Calculated properties

Within r²SCAN+U, monoclinic Ca2NiNb2O8 [C2/c, No. 15] is found to have an effective mass of holes at 8° to the ab-plane normal of 2.2 m₀, a hole effective mass m_h* at 8° from [100] of 6.4 m₀ and a hole effective mass along b of 15 m₀.

rhombohedral Te2O3F3 [R-3, No. 148] was studied in r²SCAN+rVV10, where its hole effective mass in the ab plane equals 14 m₀ and its effective hole mass along the crystallographic c axis equals 31 m₀.

rhombohedral K4Tb3ErSe8 [R-3m, No. 166] was studied in r²SCAN+rVV10, where its hole effective mass in the ab plane equals 0.50 m₀ and its effective hole mass along the crystallographic c axis equals 2.9 m₀.

monoclinic K2Sr3I8 [C2/m, No. 12] was studied in r²SCAN+rVV10, where its m_h* (2° from a*) equals 4.8 m₀, its hole effective mass along b equals 7.5 m₀ and its effective mass of holes at 2° to the c-axis equals 17 m₀.

Within r²SCAN+U, monoclinic MnP4O12 [C2/c, No. 15] is found to have an effective hole mass along the crystallographic c axis of 2.6 m₀.

Within r²SCAN, tetragonal Sr2NdCu2NbO8 [I4/mcm, No. 140] is found to have a hole effective mass in the ab plane of 0.43 m₀.

Within r²SCAN+rVV10, tetragonal RbTlSe2 [I4/mcm, No. 140] is found to have a hole effective mass in the ab plane of 1.2 m₀ and an effective hole mass along the crystallographic c axis of 1.4 m₀.

Within r²SCAN+U, Fe2Te4O11 [P21/c] is found to have a hole effective mass along b of 1.1 m₀.

tetragonal Nb2Co2GaSb [I-42d, No. 122] was studied in r²SCAN, where its hole effective mass in the ab plane equals 0.54 m₀ and its effective hole mass along the crystallographic c axis equals 1.5 m₀.

Within r²SCAN+rVV10, triclinic C16H12N2O [P-1, No. 2] is found to have a hole effective mass m_h* at 8° from [100] of 6.2 m₀, a hole effective mass m_h* at 24° from the b* axis of 22 m₀ and an effective mass of holes at an angle of 13° to [011] of 31 m₀.

tetragonal LaGdO2Cl2 [P4mm, No. 99] was studied in r²SCAN, where its hole effective mass in the ab plane equals 1.9 m₀ and its effective hole mass along the crystallographic c axis equals 4.4 m₀.

Within r²SCAN+rVV10, monoclinic C13H24OS2 [P2_1, No. 4] is found to have a hole effective mass along b of 11 m₀ and an effective mass of holes at an angle of 21° to [101] of 42 m₀.

Within r²SCAN, monoclinic Sr4Sb2O9 [P2_1/c, No. 14] is found to have a hole effective mass along b of 15 m₀.

C17H16O2 [P21] was studied in r²SCAN+rVV10, where its hole effective mass along b equals 9.3 m₀ and its m_h* (⊥ bc plane) equals 38 m₀.

trigonal Rb2CeAs2O6 [P-3m1, No. 164] was studied in r²SCAN, where its hole effective mass in the ab plane equals 3.4 m₀ and its effective hole mass along the crystallographic c axis equals 1.8 m₀.

Cs3RbCo2Cl8 [P-3m1] was studied in r²SCAN+U+rVV10, where its hole effective mass in the ab plane equals 20 m₀.

Within r²SCAN, monoclinic Na4Cd2Si3O10 [C2/c, No. 15] is found to have an effective mass of holes at 4° to the ab-plane normal of 2.4 m₀, a hole effective mass along b of 3.1 m₀ and a hole effective mass m_h* at 4° from [100] of 16 m₀.

Within r²SCAN+rVV10, triclinic LiPtH2F8 [P-1, No. 2] is found to have an effective mass of holes at 4° to the b-axis of 13 m₀ and an effective mass of holes at an angle of 11° to [101] of 37 m₀.

SrMnF4 [Cmc21] was studied in r²SCAN+U, where its hole effective mass along the a axis equals 6.2 m₀.

Within r²SCAN+rVV10, monoclinic Sr2GeAs2 [P2_1/c, No. 14] is found to have an effective mass of holes at 13° to the ab-plane normal of 0.74 m₀, a hole effective mass m_h* at 13° from [100] of 1.4 m₀ and a hole effective mass along b of 2.8 m₀.

Within r²SCAN+rVV10, triclinic K2TlRuBr6 [P-1, No. 2] is found to have an effective mass of holes at 16° to the c-axis of 1.9 m₀, a hole effective mass m_h* at 13° from the b* axis of 3.9 m₀ and a hole effective mass m_h* at 14° from [100] of 6.4 m₀.

orthorhombic Cs2TlTaO4 [Imm2, No. 44] was studied in r²SCAN, where its hole effective mass along b equals 1.4 m₀, its hole effective mass along the a axis equals 2.2 m₀ and its effective hole mass along the crystallographic c axis equals 3.5 m₀.

Within r²SCAN+rVV10, C8H20N4P2S2 [P21/c] is found to have an effective mass of holes at 4° to the ab-plane normal of 4.9 m₀, a hole effective mass along b of 5.4 m₀ and a hole effective mass m_h* at 4° from [100] of 29 m₀.

Within r²SCAN+rVV10, tetragonal Li2CdI4 [I-4, No. 82] is found to have a hole effective mass in the ab plane of 1.3 m₀ and an effective hole mass along the crystallographic c axis of 1.5 m₀.